DFT results

Mg2 Se3 Sr1 in Immm, no. 71 | HSE06 | unit-cell volume (12 atoms): 287.3 Å³
Ir1 Pt1 Ta1 W1 in Pmm2, no. 25 | r2SCAN | unit-cell volume (Z = 1): 62.29 Å³
C1 N1 Nb1 Ta1 in P4/mmm, no. 123 | r2SCAN | unit-cell volume (Z = 1): 43.76 Å³ | volume per atom: 10.94 Å³
Ca1 O6 Sr1 Zr2 in Pmn2<sub>1</sub>, no. 31 | r2SCAN | unit-cell volume: 268.0 Å³ | number of formula units Z: 2 | volume per atom: 13.40 Å³
K2 Ni3 O4 in R-3m, no. 166 | r2SCAN | unit-cell volume (hexagonal axes): 393.7 Å³ | number of atoms in the cell: 27
Nb1 O5 Ta1 in Pmc2<sub>1</sub>, no. 26 | PBE | unit-cell volume: 249.9 Å³ | number of formula units Z: 2
Cu3 Ru1 Si3 in C2/m, no. 12 | r2SCAN | unit-cell volume: 1771 Å³ | number of formula units Z: 20
Ca1 Ni1 Sn3 in I4mm, no. 107 | r2SCAN | unit-cell volume: 237.1 Å³ | number of atoms in the cell: 10 | volume per atom: 23.71 Å³
M'-YTaO4 in P2/c | r2SCAN | unit-cell volume: 147.7 Å³ | number of formula units Z: 2 | volume per atom: 12.31 Å³
pyrite-type PdS2 in Pa-3 | PET-OMAD-S (machine-learned potential) | unit-cell volume: 201.2 Å³ | number of atoms in the cell: 12
ordered BaS<sub>0.8</sub>Se<sub>0.2</sub> in C2/m, no. 12 | r2SCAN | unit-cell volume (20 atoms): 676.9 Å³
LiGaSi2O6 in Cc | r2SCAN | unit-cell volume (Z = 4): 715.6 Å³ | volume per atom: 17.89 Å³
As2 Br2 O1 Se1 in Pm, no. 6 | HSE06+D3 | unit-cell volume: 152.2 Å³ | number of formula units Z: 1
Hf2TiN2 in R-3m | optB86b-vdW | unit-cell volume (hexagonal axes, 15 atoms): 193.8 Å³
Mg1 Pd2 Sc3 in P4/mmm, no. 123 | r²SCAN+SOC | unit-cell volume: 117.3 Å³ | number of atoms in the cell: 6 | volume per atom: 19.55 Å³
Pt8 Re1 in I4/mmm, no. 139 | r2SCAN | unit-cell volume (18 atoms): 273.5 Å³
Y2PdGe in Amm2 | r²SCAN-L | unit-cell volume: 182.8 Å³ | number of atoms in the cell: 8
TiP<sub>3</sub>O<sub>9</sub> (titanium(III) metaphosphate) in Cc, no. 9 | r²SCAN+U | unit-cell volume: 669.8 Å³ | number of atoms in the cell: 52
Ba1 Cd1 Ga2 Pt1 in I-4m2, no. 119 | BLYP | unit-cell volume: 255.9 Å³ | number of atoms in the cell: 10 | volume per atom: 25.59 Å³
Fe5 Ir1 in P4/mmm, no. 123 | OFR2 | unit-cell volume (Z = 1): 70.76 Å³
Be1 S1 Se5 Zn5 in Pm, no. 6 | r2SCAN | unit-cell volume: 255.0 Å³ | number of atoms in the cell: 12
As4 Be1 Mg1 Sn2 in I-42m, no. 121 | rVV10 | unit-cell volume (16 atoms): 414.8 Å³ | volume per atom: 25.93 Å³
Y<sub>2</sub>(CO<sub>3</sub>)<sub>3</sub> (yttrium carbonate) in I2<sub>1</sub>3, no. 199 | r2SCAN | unit-cell volume: 758.8 Å³ | number of formula units Z: 4
B2 S6 Sr3 in C2/c, no. 15 | r²SCANh | unit-cell volume: 1030 Å³ | number of atoms in the cell: 44 | volume per atom: 23.40 Å³
Ge3 Mg4 Sr1 in P4/mmm, no. 123 | r2SCAN | unit-cell volume (Z = 1): 180.7 Å³
rock-salt lead selenide | LDA | unit-cell volume: 225.1 Å³ | number of formula units Z: 4 | volume per atom: 28.14 Å³
O3 Pb2 Pd1 in Immm, no. 71 | MACE-MPA-0 (machine-learned potential) | unit-cell volume (Z = 2): 193.8 Å³ | volume per atom: 16.15 Å³
CdSnSe2 in C2/m | HISS | unit-cell volume (Z = 2): 198.1 Å³ | volume per atom: 24.77 Å³
Cd3 Mg3 S5 Te1 in P3m1, no. 156 | PBEsol | unit-cell volume: 300.2 Å³ | number of formula units Z: 1
Magnéli phase V<sub>5</sub>O<sub>9</sub> | revTPSS | unit-cell volume (Z = 2): 280.6 Å³
Hf1 Si2 W1 in Imm2, no. 44 | rMS-RPBEl | unit-cell volume (Z = 2): 127.7 Å³ | volume per atom: 15.97 Å³
O8 Sr1 Ta4 in R3m, no. 160 | r2SCAN | unit-cell volume (hexagonal axes, Z = 3): 571.0 Å³ | volume per atom: 14.64 Å³